DFT results

compound; space group; functional; enthalpy of formation [eV per atom]
TiSi2O5; P1; r2SCAN+U; -2.97